First-principles data

Ti2TaSiGe5 (space group C2, #5) was studied in r²SCAN+D3(BJ), where its cell volume V (18 atoms) equals 274.6 Å³.

Within r²SCANh, Cs2NbOCl5 (space group I4mm, #107) is found to have a cell volume V of 548.6 Å³, a number of atoms in the cell of 18 and a volume per atom of 30.48 Å³.

Hf2TiSnO8 (space group P2, #3) was studied in DFT (LDA), where its cell volume V equals 155.6 Å³ and its number of atoms in the cell equals 12.

Within DFT-HSE06, YPd5Al4 (space group P4/mmm) is found to have a cell volume V (Z = 1) of 154.8 Å³ and a volume per atom of 15.48 Å³.

LaPd (space group P21/m, #11) was studied in PET-OMat-S (machine-learned potential), where its cell volume V (4 atoms) equals 103.4 Å³ and its volume per atom equals 25.86 Å³.

Within DFT-PBE, Ge4TeS3 (space group R3m) is found to have a cell volume V (hexagonal axes) of 584.5 Å³, a number of formula units Z of 3 and a volume per atom of 24.35 Å³.

Within DFT-r2SCAN, LaY3S6 (space group P21/m, #11) is found to have a cell volume V (Z = 2) of 482.6 Å³ and a volume per atom of 24.13 Å³.

Within DFT-r2SCAN, CuZrCl6 (space group C2, #5) is found to have a cell volume V (16 atoms) of 431.8 Å³.

corundum-type Mg4Ta2O9 (space group P-3c1) was studied in rVV10, where its cell volume V equals 333.9 Å³ and its number of atoms in the cell equals 30.

Within DFT-r2SCAN, Hf2CTe (space group P63/mmc, #194) is found to have a cell volume V (Z = 2) of 139.9 Å³.

Within DFT-PBEsol, BaSrTe2 (space group R-3m, #166) is found to have a cell volume V (hexagonal axes) of 467.2 Å³, a number of formula units Z of 3 and a volume per atom of 38.94 Å³.

Pd12InBi3 (space group P4/mmm, #123) was studied in DFT-r2SCAN, where its cell volume V (16 atoms) equals 270.7 Å³.

MnFePd6 (space group P4/mmm) was studied in DFT-PBEsol, where its cell volume V equals 113.4 Å³ and its number of formula units Z equals 1.

Within DFT-HSE06, Pt2Pd2In (space group Immm, #71) is found to have a cell volume V of 158.9 Å³ and a number of formula units Z of 2.

MgZn2Se3 (space group P3m1, #156) was studied in DFT-PBEsol, where its cell volume V equals 283.6 Å³ and its number of formula units Z equals 2.

Within DFT-r2SCAN, Sc5Mg3Pd2Cd2 (space group F-43m, #216) is found to have a cell volume V (96 atoms) of 2069 Å³.

LaMgFeSnO6 (space group Pc) was studied in r²SCAN+U, where its cell volume V equals 236.8 Å³, its number of atoms in the cell equals 20 and its volume per atom equals 11.84 Å³.

Li7BiS2 (space group P41212) was studied in r²SCAN+rVV10, where its cell volume V (40 atoms) equals 682.0 Å³ and its volume per atom equals 17.05 Å³.

H2B2P2O7 (space group C2, #5) was studied in DFT-r2SCAN, where its cell volume V (Z = 2) equals 289.6 Å³.

Ag2CuGeTe4 (space group I-42m, #121) was studied in DFT-PBEsol, where its cell volume V equals 454.8 Å³ and its number of formula units Z equals 2.

lanthanum oxytelluride (space group Amm2, #38) was studied in DFT-r2SCAN, where its cell volume V equals 240.6 Å³, its number of formula units Z equals 2 and its volume per atom equals 24.06 Å³.

Ru4AlGe3 (space group Im-3m, #229) was studied in DFT-PBEsol, where its cell volume V (16 atoms) equals 213.3 Å³.

Zr5Sn3P (space group P63/mcm, #193) was studied in DFT (LDA), where its cell volume V equals 360.9 Å³ and its number of formula units Z equals 2.

SnPt2S2Se4 (space group P3m1, #156) was studied in HSE06+D3(BJ), where its cell volume V equals 181.2 Å³ and its number of formula units Z equals 1.